{"compound": "PtGa2 on top of CdS(10-10)", "method": "r²SCAN", "areal energy density of the interface [J/m²]": 0.67}
{"compound": "Y3Au2 on ZnTe(001)", "method": "r²SCAN", "areal energy density of the interface [J/m²]": -0.93}
{"compound": "LaC2 on top of c-BN(001)", "method": "r²SCAN", "areal energy density of the interface [J/m²]": 3.71}
{"compound": "YGa6 on Si(111)", "method": "r²SCAN", "areal energy density of the interface [J/m²]": 0.50}
{"compound": "Pd on top of GaSb(110)", "method": "r²SCAN", "areal energy density of the interface [J/m²]": -2.07}
{"compound": "Sn on top of ZnTe(110)", "method": "r²SCAN", "areal energy density of the interface [J/m²]": 0.462}
{"compound": "PtGe2 on top of β-Ga2O3(100)", "method": "r²SCAN", "areal energy density of the interface [J/m²]": 1.39}
{"compound": "V3Pt on GaN(0001)", "method": "r²SCAN", "areal energy density of the interface [J/m²]": 0.94}
{"compound": "NiGe on top of GaN(000-1)", "method": "r²SCAN", "areal energy density of the interface [J/m²]": 1.74}
{"compound": "Ir2Si on top of Si(110)", "method": "r²SCAN", "areal energy density of the interface [J/m²]": -0.16}
{"compound": "MoIr3 on SiGe(110)", "method": "r²SCAN", "areal energy density of the interface [J/m²]": 0.98}
{"compound": "ScNiGa2 on ZnS(001)", "method": "r²SCAN", "areal energy density of the interface [J/m²]": 0.30}
{"compound": "YIr on top of GaN(10-10)", "method": "r²SCAN", "areal energy density of the interface [J/m²]": 0.14}
{"compound": "Al on top of CdSe(0001)", "method": "r²SCAN", "areal energy density of the interface [J/m²]": 0.31}
{"compound": "ScPt on AlGaN2(0001)", "method": "r²SCAN", "areal energy density of the interface [J/m²]": 0.51}
{"compound": "TaS2 on top of 4H-SiC(000-1)", "method": "r²SCAN", "areal energy density of the interface [J/m²]": 1.44}